formula; space group; functional; CBM effective mass [mₑ]
Ba2SbO2SI; P21/m, monoclinic; r2SCAN+rVV10; 1.10